Simulation summary

According to r2SCAN, the hafnium cobalt silicide Hf6CoSi2 (space group P-62m) has an interband ε2 (0.5 eV) of 66, an interband ε2 (0.75 eV) of 35, an interband ε2 (1 eV) of 27, an interband ε2 (1.25 eV) of 22, an interband ε2 (1.5 eV) of 25 and an interband ε2 (2 eV) of 20.

At the r2SCAN level, PtSrGeSi2 (space group I4mm) shows an interband ε2 (0.5 eV) of 49, an interband ε2 (0.75 eV) of 55, an interband ε2 (1 eV) of 36, an interband ε2 (1.25 eV) of 32, an interband ε2 (1.5 eV) of 18 and an interband ε2 (2 eV) of 11.

According to r2SCAN, L21 InMnAu2 has an interband ε2 (0.5 eV) of 50, an interband ε2 (0.75 eV) of 23, an interband ε2 (1 eV) of 27, an interband ε2 (1.25 eV) of 20, an interband ε2 (1.5 eV) of 12 and an interband ε2 (2 eV) of 13.

According to r2SCAN, intermetallic La2Pd3InSn4 (space group P-4m2) has an interband ε2 (3 eV) of 12 and an interband ε2 (5 eV) of 8.2.

According to r2SCAN, the palladium platinum germanide PdPt6Ge (space group Fmmm) has an interband ε2 (0.5 eV) of 132, an interband ε2 (0.75 eV) of 91, an interband ε2 (1 eV) of 63, an interband ε2 (1.25 eV) of 54, an interband ε2 (1.5 eV) of 38 and an interband ε2 (2 eV) of 22.

According to r2SCAN, intermetallic HfNi2Pt (space group P4/mmm) has an interband ε2 (0.5 eV) of 0.21, an interband ε2 (0.75 eV) of 1.5, an interband ε2 (1 eV) of 11, an interband ε2 (1.25 eV) of 24, an interband ε2 (1.5 eV) of 39 and an interband ε2 (2 eV) of 38.

At the r2SCAN level, Y4C2SbS (space group P-6m2) shows an interband ε2 (3 eV) of 6.0 and an interband ε2 (5 eV) of 8.1.

According to r2SCAN, the calcium platinum oxide CaPt2O4 (space group P4_2/mmc) has an interband ε2 (3 eV) of 3.0 and an interband ε2 (5 eV) of 3.8.

At the r2SCAN level, Sc3Ge7 (space group Cmmm) shows an interband ε2 (0.5 eV) of 88, an interband ε2 (0.75 eV) of 63, an interband ε2 (1 eV) of 55, an interband ε2 (1.25 eV) of 43, an interband ε2 (1.5 eV) of 42 and an interband ε2 (2 eV) of 30.

At the r2SCAN level, intermetallic LaNi4Cu8 (space group I4/mmm) shows an interband ε2 (3 eV) of 13 and an interband ε2 (5 eV) of 6.2.

At the r2SCAN level, intermetallic Mg5PdIn2Ga2 (space group P4/mbm) shows an interband ε2 (0.5 eV) of 189, an interband ε2 (0.75 eV) of 122, an interband ε2 (1 eV) of 76, an interband ε2 (1.25 eV) of 44, an interband ε2 (1.5 eV) of 31 and an interband ε2 (2 eV) of 18.

At the r2SCAN level, Fe3Rh2 (space group I4/mmm) shows an interband ε2 (0.5 eV) of 22, an interband ε2 (0.75 eV) of 31, an interband ε2 (1 eV) of 20, an interband ε2 (1.25 eV) of 21, an interband ε2 (1.5 eV) of 25 and an interband ε2 (2 eV) of 25.